Calculated properties

MGGAC run on Ta2TiFe3As3 (Amm2) (remark: another spin order may be lower) finished: total magnetic moment = 5.54 μB/formula unit
DFT (PBEsol) run on UPdSb2 (#129) finished: total magnetic moment = 0.00 μB/formula unit
r2SCAN+rVV10 run on KIrS2 (#166) finished: total magnetic moment = 0.00 μB/formula unit
DFT (r2SCAN) run on Ag2TaSbO6 (Imma) finished: total magnetic moment = 0.00 μB/formula unit
DFT (PBEsol) run on perovskite RbVF3 finished: total magnetic moment = 0.00 μB/formula unit
HISS run on NbFeNi (#28) (remark: another spin order may be lower) finished: total magnetic moment = 3.99 μB/formula unit
DFT (r2SCAN) run on Y2Fe3Al14 (#194) finished: total magnetic moment = 0.82 μB/formula unit
DFT (r2SCAN) run on Lu2RuB6 (Pbam) finished: total magnetic moment = 0.00 μB/formula unit
DFT (r2SCAN) run on Cr2Pd6Cu (#69) finished: total magnetic moment = 0.00 μB/formula unit
r2SCAN+rVV10 run on CsMgSb (#187) finished: total magnetic moment = 0.00 μB/formula unit
DFT (r2SCAN) run on SrCu2SiP3 (#131) finished: total magnetic moment = 0.00 μB/formula unit
DFT (r2SCAN) run on SrZrGe2O7 (#5) finished: total magnetic moment = 0.00 μB/formula unit